Computed values

| Crystal | Space group | Theory | n∞ | Electronic part of the relative permittivity (εel) | Index of refraction at 589 nm | Optical anisotropy Δn in the long-wavelength limit | Δn at 589 nm | Direct absorption onset at α = 1 μm⁻¹ [eV] |
|---|---|---|---|---|---|---|---|---|
| C₁₂H₃₆Cl₂P₄W | I4̄2m, No. 121 | r2SCAN+rVV10 shifted to the HSE06 gap | 1.77 | 3.13 | 1.81 | 0.033 | 0.048 | 2.46 |